crystal, symmetry, method, result
IrZrGe, "Pnma, orthorhombic", r2SCAN, cell volume V 201.2 Å³; number of atoms in the cell 12; volume per atom 16.77 Å³
ZnHgSe2, "P3m1, trigonal", Stillinger-Weber (force field), cell volume V 505.7 Å³; number of formula units Z 5
Cu2HgGeTeS3, Cm, r2SCAN+rVV10, cell volume V 345.4 Å³; number of atoms in the cell 16
Mn2O3, R-3, PBEsol, cell volume V (hexagonal axes) 2324 Å³; number of formula units Z 48
B2NP, "P-6m2, hexagonal", rev-vdW-DF2, cell volume V 49.12 Å³; number of formula units Z 1
SnPbCs2Br2Cl4, "I4/mmm, tetragonal", PET-MAD-S 1.6 (machine-learned potential), cell volume V 744.6 Å³; number of formula units Z 2
GaAlLi2Te4, "Pc, monoclinic", PET-OMat-S (machine-learned potential), cell volume V 491.1 Å³; number of formula units Z 2
Pt5Rh5W2, "C2/m, monoclinic", r2SCAN, cell volume V 350.9 Å³; number of formula units Z 2
GaScO3, "P6_3cm, hexagonal", r2SCAN, cell volume V 326.1 Å³; number of formula units Z 6
CuSc2Si2, "P4/mbm, tetragonal", r2SCAN, cell volume V (Z = 2) 165.5 Å³
GaAu2Mg, "P6_3/mmc, hexagonal", WC, cell volume V (Z = 2) 144.8 Å³; volume per atom 18.10 Å³
inverse perovskite InLa3O, -, PBE, cell volume V (5 atoms) 132.2 Å³